{"compound": "monoclinic AlNbO4", "method": "r2SCAN, at 300 K with vibrations", "mean atomic volume at room temperature (r²SCAN, lattice vibrations included) [Å³/atom]": 11.85}
{"compound": "amorphous Cu58.6Zr41.4", "method": "r²SCAN", "remark": "a learned potential made the glass", "mass per unit volume [g/cc]": 7.60}
{"compound": "trigonal BaPtTaO6", "space_group": "#149", "method": "r²SCAN", "EFG tensor eigenvalue V_zz for Ba [×10²¹ V/m²]": -10.5, "EFG asymmetry parameter η at the Ba site": 0.03, "Ba quadrupolar coupling magnitude [MHz]": 59.8, "highest Ba NQR frequency [MHz]": 29.9, "EFG tensor eigenvalue V_zz for Ta [×10²¹ V/m²]": 15.9, "EFG asymmetry parameter η at the Ta site": 0.05}
{"compound": "RuPoBr6", "space_group": "P-31m", "method": "r2SCAN+rVV10", "magnetization M [μ_B/atom]": 0.00}